Computed values

With r2SCAN, we obtain for Ca3N2 [C2/m, #12] a cell volume (Z = 6) of 513.6 Å³.